First-principles data

[DFT (PBEsol)] Hf3VAl2C2 (hafnium vanadium aluminum carbide) (P3m1, #156): volume of the unit cell = 120.9 Å³, number of formula units Z = 1, volume per atom = 15.11 Å³
[DFT (r2SCAN)] PbSrSn2O6 (lead strontium tin oxide) (Pmm2, #25): volume of the unit cell = 135.8 Å³, number of atoms in the cell = 10
[MACE-MPA-0 (machine-learned potential)] Sr2TiMoTe6 (strontium titanium molybdenum telluride) (P-3m1, #164) (remark: doubtful: it relaxed to a cell whose proportions differ from the given one's by over 8%): volume of the unit cell (Z = 1) = 312.0 Å³
[vdW-DF2] SbB2N3 (R-3c, #167) (remark: doubtful: it relaxed to a cell whose proportions differ from the given one's by over 8%): volume of the unit cell (hexagonal axes) = 474.0 Å³, number of atoms in the cell = 36
[r2SCAN+rVV10] MgTe2 (magnesium telluride) (Pnnm, #58): volume of the unit cell = 180.1 Å³, number of atoms in the cell = 6, volume per atom = 30.02 Å³
[HSE06+D3] Cu2Ga2Te3S (C2, #5): volume of the unit cell (16 atoms) = 383.8 Å³
[PET-OMat-S (machine-learned potential)] Ag2CuNiAu4Sn4 (C2/m, #12): volume of the unit cell (Z = 2) = 475.1 Å³
[DFT (r2SCAN)] Nb-Ir-Au compound Nb12IrAu3 (Pmmm, #47): volume of the unit cell = 281.3 Å³, number of formula units Z = 1
[DFT (r2SCAN)] Er7FeI12 (erbium iron iodide) (R-3, #148): volume of the unit cell (hexagonal axes, Z = 3) = 2209 Å³
[DFT (PBEsol)] Pt2Ni2SiGe3 (Pm, #6): volume of the unit cell = 115.1 Å³, number of atoms in the cell = 8, volume per atom = 14.39 Å³
[DFT (PBEsol)] AlGa3P2AsSb (Pmm2, #25): volume of the unit cell = 181.8 Å³, number of formula units Z = 1
[DFT (r2SCAN)] Li4ZrF8 (lithium zirconium fluoride) (Pnma, #62): volume of the unit cell (Z = 4) = 512.2 Å³
[DFT (r2SCAN)] CaAgPtGe2 (calcium silver platinum germanide) (I-4m2, #119): volume of the unit cell = 195.2 Å³, number of atoms in the cell = 10
[DFT (r2SCAN)] TaAs2 (tantalum arsenide) (P-1, #2): volume of the unit cell = 108.5 Å³, number of formula units Z = 2
[DFT (PBEsol)] Mg2Zn3SSe4 (Cm, #8): volume of the unit cell = 462.5 Å³, number of formula units Z = 2
[DFT (r2SCAN)] ThAlGeSi (Cmcm, #63): volume of the unit cell (Z = 4) = 319.8 Å³